Co2Pt3Ni2 (I4mm), -1.2% uniaxial strain along [110] | PBEsol+DMFT | largest lasting moment of a d shell in the paramagnet 1.431 μB | largest instantaneous moment of a d shell 1.835 μB | mass enhancement of the quasiparticles 2.861
tetrataenite (FeNi), (110) surface, 8.7-Å-thick slab | PBEsol+DMFT | largest lasting moment of a d shell in the paramagnet 2.673 μB | largest instantaneous moment of a d shell 2.839 μB